Computed values

Calculations on Mo3Bi (Pm-3n) with PBEsol yield a wavenumber of the lowest-lying optical phonon at the Brillouin zone centre (negative if imaginary) of 68.55 cm-1, a linear CTE α$_{avg}$ (300 K) of 8.250 ×10⁻⁶ K⁻¹, a mode-averaged Grüneisen parameter at T = 300 K of 2.251, a constant-pressure heat capacity (Cp) at 300 K of 98.68 J/(mol K) and an entropy at 298.15 K of 140.72 J/(mol K). Calculations on Ga3PAsSb (Cm) with r2SCAN yield a wavenumber of the lowest-lying optical phonon at the Brillouin zone centre (negative if imaginary) of 67.32 cm-1, a linear CTE α$_{avg}$ (300 K) of 5.907 ×10⁻⁶ K⁻¹, a mode-averaged Grüneisen parameter at T = 300 K of 0.762, a constant-pressure heat capacity (Cp) at 300 K of 138.36 J/(mol K) and an entropy at 298.15 K of 193.02 J/(mol K). Calculations on TiO$_2$(B) (TiO2) with r2SCAN yield a wavenumber of the lowest-lying optical phonon at the Brillouin zone centre (negative if imaginary) of 129.9 cm-1, a linear CTE α$_{avg}$ (300 K) of 3.331 ×10⁻⁶ K⁻¹, a mode-averaged Grüneisen parameter at T = 300 K of 0.784, a constant-pressure heat capacity (Cp) at 300 K of 55.08 J/(mol K) and an entropy at 298.15 K of 49.08 J/(mol K). Experimentally, TiO2 (phase not stated) has a Grüneisen parameter of 1.72. Experimentally, TiO2 (rutile, P42/mnm) has a linear thermal expansion coefficient of 9.1 10⁻⁶/K (mean, within about 25-1000 C) and a standard entropy of 50.33 J/(mol K) (298 K). Experimentally, TiO2 (tetragonal) has a heat capacity of 55.2 J/(mol K) (single crystal). With PBEsol, we obtain for PtAs$_2$ (C2/c) a wavenumber of the lowest-lying optical phonon at the Brillouin zone centre (negative if imaginary) of 61.99 cm-1, a linear CTE α$_{avg}$ (300 K) of 4.689 ×10⁻⁶ K⁻¹, a mode-averaged Grüneisen parameter at T = 300 K of 0.559, a constant-pressure heat capacity (Cp) at 300 K of 69.75 J/(mol K) and an entropy at 298.15 K of 99.42 J/(mol K).